compound & symmetry & system & theory & remark & result \\
\hline
Co2Ge2Nb & #127 & - & revTPSS & doubtful: it includes the strain energy of another functional's geometry & ΔHf -0.3 eV per atom \\
Br6CaTiTl & #15 & - & r²SCAN+U+rVV10 & - & number of electrons in occupied 6s states per Tl atom 2.0; barycentre of the filled part of the Tl 6s band referenced to the valence band edge Ev -3.81 eV; number of electrons in occupied 6p states per Tl atom 0.8; number of electrons in occupied 3d states per Ti atom 2.4; barycentre of the filled part of the Ti 3d band referenced to the valence band edge Ev -2.13 eV; number of electrons in occupied 4p states per Br atom 5.5 \\
KTlBr4 & Pnma & (001) surface & r²SCAN+rVV10 & - & surface ionization energy 7.3 eV \\
Cl5LiPu & #15 & - & r²SCAN+rVV10 & - & calculated energy band gap 1.1 eV \\
BCa3O32V12 & #1 & - & HSE & - & volumetric mass density 3.18 g/cm^3; signed distance to the hull of all other phases (positive above) 33 meV/atom \\
GaY & #63 & under uniaxial strain of +1% in the [100] direction & HSE12s & - & calculated energy band gap 0.0 eV \\
Ag2F6La & #12 & - & r²SCAN & has imaginary modes & most negative phonon frequency -33 cm⁻¹ \\
GaBr2 & Pnna & - & r²SCAN+rVV10 & - & √⟨u²⟩ per Cartesian component for Ga at 298 K 0.200 angstrom; √⟨u²⟩ per Cartesian component for Br at 298 K 0.184 angstrom \\